Compound	Symmetry	Functional	Result
Ir2MoO7	P2_1	r²SCAN+rVV10	cell volume V 877.6 Å³; number of formula units Z 8; volume per atom 10.97 Å³
ScCuGe	P-62m	DFT-r2SCAN	cell volume V (Z = 3) 144.9 Å³; volume per atom 16.10 Å³
La6FeBr10	P4_1	r²SCAN+rVV10	cell volume V (68 atoms) 2044 Å³
rock-salt CaS	Fm-3m	DFT (LDA)	cell volume V 173.0 Å³; number of atoms in the cell 8; volume per atom 21.63 Å³
RuO2	Pa-3	DFT-PBE	cell volume V (Z = 4) 116.6 Å³; volume per atom 9.717 Å³
IrNiSe4	C2/m	rVV10	cell volume V 242.2 Å³; number of formula units Z 2
Y2HfTiN2O4	C2	r²SCAN+D3(BJ)	cell volume V 243.7 Å³; number of atoms in the cell 20
NaIn7Te4Se16	I-4	r²SCAN+rVV10	cell volume V 1586 Å³; number of atoms in the cell 56; volume per atom 28.32 Å³
CrB2O6	P-1	DFT-r2SCAN	cell volume V 249.5 Å³; number of atoms in the cell 18
Ta5NbN6	P-62m	DFT-PBEsol	cell volume V (Z = 1) 134.5 Å³
Li2CrVSe4	P2/m	DFT-r2SCAN	cell volume V 149.3 Å³; number of atoms in the cell 8
Ga2Al4N3Sb3	P3m1	rVV10	cell volume V 222.0 Å³; number of atoms in the cell 12